Simulation summary

Calculations on LiNa2 (I4/mcm, no. 140) with optB88-vdW yield a unit cell volume (Z = 4) of 376.8 Å³. With MACE-MPA-0 (machine-learned potential), we obtain for WO3 (P-42_1m, no. 113) a unit cell volume (16 atoms) of 231.5 Å³. Calculations on Cu2AgMg (P4/mmm, no. 123) with DFT-LDA yield a unit cell volume (Z = 1) of 54.17 Å³. Calculations on Ni4ScEr (F-43m, no. 216) with GGA-PBE yield a unit cell volume (24 atoms) of 346.3 Å³. Calculations on LaMg4 (I4/m, no. 87) with PET-MAD-S 1.6 (machine-learned potential) yield a unit cell volume (Z = 2) of 261.8 Å³. Calculations on PbMgSeTe (P2/m) with GGA-PBEsol yield a unit cell volume (8 atoms) of 217.1 Å³. With r²SCAN, we obtain for MoMnN2 (Pbcm, no. 57) a unit cell volume (16 atoms) of 160.8 Å³ and a volume per atom of 10.05 Å³. Calculations on ScGeTe (P4/nmm, no. 129) with r²SCAN yield a unit cell volume of 133.7 Å³ and a number of atoms in the cell of 6. With N12, we obtain for WZrHfC2 (R3m, no. 160) a unit cell volume (hexagonal axes, 15 atoms) of 198.6 Å³ and a volume per atom of 13.24 Å³. Calculations on InRuCa3P4 (Cmc2_1, no. 36) with r²SCAN yield a unit cell volume (108 atoms) of 2422 Å³. Calculations on Pt3Pd3Rh2 (C222, no. 21) with r2SCAN+SOC yield a unit cell volume of 235.6 Å³ and a number of atoms in the cell of 16. With r²SCAN, we obtain for CsCo2AsTe (I4mm) a unit cell volume of 255.1 Å³ and a number of formula units Z of 2.